DFT results

With MACE-MPA-0 (machine-learned potential), we obtain for SnCa2Te3 in P-3m1 a shear modulus (Hill average) of 23.37 GPa, a Young's modulus (Hill average) of 57.85 GPa, an elastic constant C11 of 64.78 GPa, an elastic constant C12 of 17.72 GPa, an elastic constant C13 of 25.96 GPa and an elastic constant C33 of 62.46 GPa.
Calculations on Cl on Te's site next to Cl on Te's site in zinc-blende CdTe in F-43m with HSE06 (remark: the host may rearrange around Cl_Te–Cl_Te(0)) yield a metastable transition level above valence band (+1/0) of 1.03 eV and a metastable transition level below conduction band (+1/0) of 0.48 eV.
With r2SCAN shifted to the HSE06 gap, we obtain for indium gallium zinc oxide in Cmcm an onset of direct absorption at 1 per μm of 3.03 eV, a calculated onset above band gap of 0.29 eV, an onset of direct absorption at 10 per μm of 4.20 eV, a direct absorption at 589 nm of 0.00 per μm and an efficiency of an ideal solar cell 0.5 μm thick by direct absorption of 3.7 %.
Calculations on hexagonal GaInO3 with r2SCAN yield a quadrupole coupling size (Ga) of 18.0 MHz and a highest NQR line (Ga) of 9.00 MHz.
With HSE06+SOC, we obtain for mobile holes (h⁺) in Au2HgF8 in P4/mcc a Seebeck coefficient at 900 K (doping 1e+18 per cm³) of 844 μV/K, a Seebeck coefficient at 900 K (doping 1e+19 per cm³) of 646 μV/K, a Seebeck coefficient at 900 K (doping 1e+20 per cm³) of 448 μV/K and a Seebeck coefficient at 900 K (doping 1e+21 per cm³) of 252 μV/K.
Calculations on Mo0.5W0.5Te2 on WSTe with r2SCAN+rVV10 yield a binding energy of 17.7 meV/Å², a spacing of 3.97 Å and an interface dipole of 0.0575 eV.
Calculations on the indium(I) sulfide(10-10) surface in P31m (17.1 Å film) with PBEsol yield a surface energy of 0.3 J/m².
With r2SCAN, we obtain for Ga3Au4MgLa2 in P-4m2 a nearest neighbours (Au–Ga) of 2.52 Å, a nearest neighbours (Mg–Au) of 2.66 Å and a nearest neighbours (La–Ga) of 3.38 Å.
With r2SCAN+rVV10 with HSE06 band edges, we obtain for a F-on-Se substitution in MgBi2Se4 in R-3m (site 6c at 0 0 0.3, in the growth that favours it most) (remark: further charges may be stable) a formation energy with Fermi level in mid gap of 1.57 eV.
With RPA@r2SCAN, we obtain for Ba2OS in R-3m a formation energy of -2.6 eV per atom.
Calculations on strontium hexaferrite (SrFe12O19) with HSE06 yield a formation energy of -1.8 eV per atom.
Calculations on EuFrI3 in Cmcm with r2SCAN+rVV10 yield an energy above hull of 0.0 meV/atom, a density of 5.41 g/cm³ and a formation energy with spin-orbit coupling of -1.812 eV/atom.
Calculations on Pd4Zr2HfSb4 in I-42m with HSE06+SOC yield a undoped carriers of each sign (600 K) of 2.5e+16 per cm³ and a undoped carriers of each sign (900 K) of 8.4e+17 per cm³.
Calculations on Dy3LaS6 in P2_1/m with r2SCAN (remark: 4f levels left out) yield a calculated band gap of 1.4 eV.
With r2SCAN, we obtain for AuTbGe in P6_3mc a bulk modulus of 102 GPa.
With PBEsol, we obtain for Sn2MgPb2S5 in R-3m a density of states within about 0.2 eV of the Fermi level of 0.027 states/eV per atom, a shear modulus (Hill average) of 31.47 GPa, a Young's modulus (Hill average) of 80.91 GPa, an elastic constant C11 of 98.40 GPa, an elastic constant C12 of 39.23 GPa and an elastic constant C13 of 49.35 GPa.